| Crystal | Symmetry | Method | Result |
|---|---|---|---|
| cubic PdSi2 | Fm-3m, no. 225 | PBEsol | cell volume 190.4 Å³; number of formula units Z 4 |
| ZrO2 | Pca21 | SevenNet-0+D3(BJ) (machine-learned potential) | unit cell volume 138.8 Å³; number of formula units Z 4 |
| tetragonal Y2Ni4AlSi3 | P-4m2, no. 115 | BEEF-vdW | unit cell volume (Z = 1) 153.0 Å³ |
| rhombohedral InBAsSb | R3m, no. 160 | r2SCAN | unit cell volume (hexagonal axes, Z = 3) 279.0 Å³; volume per atom 23.25 Å³ |
| orthorhombic Pr2NiO4 | Cmce, no. 64 | r²SCAN+U | cell volume (28 atoms) 373.8 Å³ |
| La3MoO6(BO3) | P63 | r²SCAN+rVV10 | cell volume (28 atoms) 364.3 Å³ |
| orthorhombic Sn4SiCGe4 | Imm2, no. 44 | PET-OMat-S (machine-learned potential) | cell volume V (20 atoms) 497.9 Å³ |
| hexagonal CuZnP | P6_3mc, no. 186 | r2SCAN | unit cell volume 95.70 Å³; number of formula units Z 2; volume per atom 15.95 Å³ |
| tetragonal Y3AuCu2 | P4/mmm, no. 123 | mBEEF | unit cell volume (6 atoms) 129.9 Å³ |
| wurtzite CdS | P63mc | PBE | volume of the conventional unit cell (4 atoms) 104.4 Å³ |
| rhombohedral SbGaSeTe2 | R3m, no. 160 | LDA | cell volume (hexagonal axes, Z = 3) 401.5 Å³ |
| tetragonal MgCdRh8Zn4Ge2 | I4/mmm, no. 139 | PBEsol | unit cell volume (32 atoms) 438.6 Å³ |